First-principles data

| Compound | Symmetry | System | Theory | Result |
|---|---|---|---|---|
| RhPTe | Pbca | - | DFT (r2SCAN) | magnetic moment 0.00 Bohr magnetons per atom |
| C14 TaCr$_{2}$ | - | - | DFT (r2SCAN) | L* value 83; CIE b* -2; CIELAB chroma 2 |
| LaScGeO$_{5}$ | C2/c | - | DFT (r2SCAN) | Ge–O nearest-neighbor distance 1.76 Å; Sc–O nearest-neighbor distance 1.99 Å; La–O nearest-neighbor distance 2.24 Å |
| K3ErSi3O8(OH)2 | Pnma | - | DFT (r2SCAN) | H–O nearest-neighbor distance 1.00 Å; Si–O nearest-neighbor distance 1.59 Å; Er–O nearest-neighbor distance 2.19 Å; K–O nearest-neighbor distance 2.65 Å |
| intermetallic Pd$_{3}$Bi | Pmma | - | DFT (r2SCAN) | Drude plasma frequency 3.46 eV; rms electron group velocity at E$_{F}$ 4.27 ×10⁵ m/s; ρλ 19.6 ×10⁻¹⁶ Ω m²; plasma frequency along the direction where it is lowest 2.94 eV; ħω_p (max) 4.17 eV; ρλ product along the best axis 14.3 ×10⁻¹⁶ Ω m² |
| MoMnNi6 | P4/mmm | - | DFT (r2SCAN) | molybdenum electric field gradient (V$_{zz}$) 2.53 ×10²¹ V/m²; η$_{Q}$(Mo) 0.00; absolute value of eQV_zz/h at the molybdenum nucleus 1.34 MHz; position of the highest-frequency peak in the molybdenum NQR spectrum 0.403 MHz; manganese electric field gradient (V$_{zz}$) 0.51 ×10²¹ V/m²; η$_{Q}$(Mn) 0.00 |
| WZ InP | - | -0.8% uniaxial strain along [11-20] | DFT (PBEsol) | lowest optical-branch frequency at the BZ center (negative for an imaginary mode) 49.75 cm-1 |
| P6$_{3}$mc CdBr$_{2}$(0001) [4H polytype] on P-3c1 Mg$_{4}$Nb$_{2}$O$_{9}$(0001) | - | - | r2SCAN+rVV10 | separation work 0.346 J/m²; closest atomic contact across the interface 2.84 Å; interface dipole barrier 0.00741 eV |